Crystal & Space group & Case & Functional & Remark & Result \\
\hline
CaSi2B2O8 & P-1 & (100) surface, ending in O over SiO, from the bulk band edges & r2SCAN & - & surface ionization energy 8.1 eV \\
tetragonal Sn$_{12}$Sr$_3$Y & P4/mmm, no. 123 & - & r2SCAN & - & interband ε2 (3 eV) 7.8; interband ε2 (5 eV) 5.2 \\
triclinic CuO$_6$Y$_3$ & P$\bar{1}$, no. 2 & interstitial oxygen & HSE06 & further charges may be stable & transition level above valence band (0/-2) 2.02 eV; transition level below conduction band (0/-2) 0.24 eV \\
Li1 S4 Si1 Sm3 Te3 & P63, hexagonal & - & r2SCAN & - & shear modulus 30 GPa; Young's modulus 77 GPa \\
Co3PdTe8 & C2/m & - & PBEsol+DMFT & - & largest lasting moment of a d shell in the paramagnet 0.060 μB; largest instantaneous moment of a d shell 1.335 μB; mass enhancement of the quasiparticles 1.115 \\
tetragonal Co$_4$GaGe$_3$La$_2$ & P$\bar{4}$m2, no. 115 & - & r2SCAN & - & electrons per atom (filled shells, Ge 4p) 3.1; band centre from the Fermi level (filled shells, Ge 4p) -3.07 eV \\
cubic tetrachlorosilane & I$\bar{4}$3m, no. 217 & at a pressure of 0.5 GPa & rev-vdW-DF2 & - & electron effective mass 0.70 electron masses \\
tetragonal Ca$_2$LaY & P4mm, no. 99 & - & r2SCAN & - & magnetic moment 0.2 μB per atom \\
orthorhombic Cl$_3$KPb & Cmcm, no. 63 & - & r2SCAN+rVV10 & - & formation energy -1.8 eV per atom \\
monoclinic Br$_6$Tl$_2$V & C2/m, no. 12 & - & r2SCAN+U+rVV10 & - & electron mass (at 8° from c) 1.1 m_e; electron mass (at 8° from the normal to the bc plane) 1.1 m_e; electron mass (along b) 4.2 m_e \\
rhombohedral GeSSc$_2$Te$_3$ & R3m, no. 160 & (0001) in-plane biaxial strain of -1% & r2SCAN+rVV10 & - & strain normal to the (0001) plane 0.554 % \\
monoclinic Be$_4$Ga$_2$Ge$_3$N$_{10}$Si & C2, no. 5 & - & r2SCANh & - & formation energy -0.8 eV per atom \\